Simulation summary

| crystal | symmetry | method | result |
|---|---|---|---|
| vanadium monoxide | C2/m | HSE06 hybrid DFT | cell volume V 118.2 Å³; number of formula units Z 6 |
| I1 Nb1 O2 | P21/m | r²SCAN+rVV10 | cell volume V (Z = 2) 154.5 Å³; volume per atom 19.31 Å³ |
| Al1 Cu1 Se4 Si1 | Ama2 | PET-OMAD-S (machine-learned potential) | cell volume V (Z = 4) 629.7 Å³; volume per atom 22.49 Å³ |
| cubic SrTiO3 | Pm-3m | HSE06 hybrid DFT | cell volume V 59.05 Å³; number of formula units Z 1 |
| Ru4NiRh3P4 | P-43m | SevenNet-0 (machine-learned potential) | cell volume V (Z = 1) 170.2 Å³ |
| Au2 Ir1 O5 Pt2 | P42/mmc | r2SCAN meta-GGA | cell volume V (20 atoms) 267.8 Å³; volume per atom 13.39 Å³ |
| Al8 Au1 Co2 Cu1 Mn4 | Fmmm | DFT (PBEsol) | cell volume V 813.2 Å³; number of formula units Z 4 |
| Ir1 Pt2 | P-3m1 | DFT (PBEsol) | cell volume V 44.10 Å³; number of atoms in the cell 3; volume per atom 14.70 Å³ |
| As3 Ca2 Ge2 P1 | C2 | r²SCANh | cell volume V (16 atoms) 398.4 Å³ |
| Al1 Rh7 | Fm-3m | WC | cell volume V 436.9 Å³; number of atoms in the cell 32 |
| antiperovskite Ti3AlC | - | DFT (PBE) | cell volume V (Z = 1) 73.00 Å³ |
| Br2 Cl2 Ti1 | C2 | DFT-LDA | cell volume V (20 atoms) 494.3 Å³ |
| Zr5Pt3 | P-4m2 | r2SCAN meta-GGA | cell volume V (8 atoms) 152.8 Å³; volume per atom 19.10 Å³ |
| ordered Sn0.5Ge0.5Te2 | I-4 | PBEsol+D3 | cell volume V 392.7 Å³; number of atoms in the cell 12; volume per atom 32.72 Å³ |
| Ni2 Ti1 | P63/mmc | r²SCAN+rVV10 | cell volume V (Z = 4) 145.4 Å³; volume per atom 12.12 Å³ |
| η-W4Ni2C | - | r2SCAN meta-GGA | cell volume V (Z = 16) 1422 Å³; volume per atom 12.70 Å³ |
| Pb1 S4 Sn1 Zn2 | R3m | DFT-LDA | cell volume V (hexagonal axes) 472.9 Å³; number of formula units Z 3; volume per atom 19.70 Å³ |
| Na2 O3 U1 | C2/m | r2SCAN meta-GGA | cell volume V (Z = 4) 341.7 Å³; volume per atom 14.24 Å³ |
| O4 Pb1 Sr3 | Amm2 | r2SCAN meta-GGA | cell volume V (Z = 2) 278.5 Å³ |
| L12 AgPt3 | - | EAM (force field) | cell volume V 60.25 Å³; number of atoms in the cell 4; volume per atom 15.06 Å³ |
| Ba3 O14 | Cmmm | DFT (PBEsol) | cell volume V (Z = 2) 491.0 Å³; volume per atom 14.44 Å³ |
| Ag2MgSiSe4 | I-42m | r2SCAN meta-GGA | cell volume V 402.7 Å³; number of formula units Z 2; volume per atom 25.17 Å³ |
| D022 niobium trialuminide | - | MS2 | cell volume V 126.0 Å³; number of formula units Z 2; volume per atom 15.75 Å³ |
| Ga | C2/m | r2SCAN meta-GGA | cell volume V (6 atoms) 108.7 Å³ |
| Ir2 Ni1 O6 | P42/mnm | r2SCAN meta-GGA | cell volume V 184.3 Å³; number of formula units Z 2 |
| As2 Ba1 Mn1 O1 Ti1 | Pmmm | PET-OMat-S (machine-learned potential) | cell volume V 122.5 Å³; number of formula units Z 1 |
| Cu2 Ge1 S2 Se1 | Cc | HSE06 hybrid DFT | cell volume V 470.7 Å³; number of atoms in the cell 24; volume per atom 19.61 Å³ |
| Cd1 Mg2 S4 Zn1 | Pmn21 | r2SCAN meta-GGA | cell volume V 360.0 Å³; number of formula units Z 2 |
| C2 Ga1 Ta1 | P63mc | SevenNet-l3i5 (machine-learned potential) | cell volume V 106.0 Å³; number of formula units Z 2 |
| cesium cyanide | R3m | SCAN | cell volume V (hexagonal axes) 224.8 Å³; number of atoms in the cell 9 |
| Mo3SnSe8 | P-6m2 | r²SCAN+rVV10 | cell volume V 263.4 Å³; number of formula units Z 1 |
| Ag6 Al1 Co5 | P3m1 | PET-OMat-S (machine-learned potential) | cell volume V (Z = 1) 178.4 Å³ |